Simulation summary

## B1 In1 Sc3 in Pm-3m, cubic, constrained to the Sc3InN lattice
DFT-PBEsol results
lowest zone-center optical phonon frequency (negative if imaginary): 135.8 cm^-1
electron-phonon mass enhancement parameter λ: 0.688
electron mean free path at 300 K: 2.176 nm

## Li8Se3O in Pm-3m
MACE-MPA-0 (machine-learned potential) results
lowest zone-center optical phonon frequency (negative if imaginary): -176.2 cm^-1

## PbSnSe2 in R-3m
DFT-PBEsol results
lowest zone-center optical phonon frequency (negative if imaginary): 44.42 cm^-1

## ScTaO4 in I-4m2
MACE-MPA-0 (machine-learned potential) results
lowest zone-center optical phonon frequency (negative if imaginary): 93.33 cm^-1

## Ni1 Ru1 Si2 in P4/mmm, tetragonal
PET-OMat-S (machine-learned potential) results
lowest zone-center optical phonon frequency (negative if imaginary): 108.3 cm^-1

## α-calcium fluoride
DFT-PBE results
lowest zone-center optical phonon frequency (negative if imaginary): 227.7 cm^-1

## perovskite Ti3AlC
DFT-r2SCAN results
lowest zone-center optical phonon frequency (negative if imaginary): 223.0 cm^-1

## La2Bi in I4/mmm
PET-OMAD-S (machine-learned potential) results
lowest zone-center optical phonon frequency (negative if imaginary): 33.87 cm^-1